DFT results

Calculations on γ-Zn3(PO4)2 (P2_1/c) with DFT-r2SCAN yield a lattice thermal conductivity along the a axis at 300 K from the Boltzmann transport equation with r2SCAN of 1.59 W/m-K, a b-axis lattice thermal conductivity at 300 K from the Boltzmann transport equation with r2SCAN of 0.93 W/m-K, a phonon thermal conductivity along the c axis at 300 K from r2SCAN Boltzmann transport calculations of 1.52 W/m-K, a Λ at κ_cum/κL = 0.5 (r2SCAN phonon BTE, 300 K) of 5.0 nm, an average LTC at 300 K excluding isotope scattering, from r2SCAN Boltzmann transport calculations of 1.31 W/m-K and a four-phonon contribution to the total scattering rate of heat-carrying phonons at 300 K (BTE, r2SCAN) of 20.7 %. Calculations on BaSiTeO6 (P312) with DFT-r2SCAN yield a lattice thermal conductivity along the a axis at 300 K from the Boltzmann transport equation with r2SCAN of 10.60 W/m-K, a b-axis lattice thermal conductivity at 300 K from the Boltzmann transport equation with r2SCAN of 10.60 W/m-K, a phonon thermal conductivity along the c axis at 300 K from r2SCAN Boltzmann transport calculations of 4.99 W/m-K, a Λ at κ_cum/κL = 0.5 (r2SCAN phonon BTE, 300 K) of 28.0 nm, an average LTC at 300 K excluding isotope scattering, from r2SCAN Boltzmann transport calculations of 8.84 W/m-K and a four-phonon contribution to the total scattering rate of heat-carrying phonons at 300 K (BTE, r2SCAN) of 5.0 %.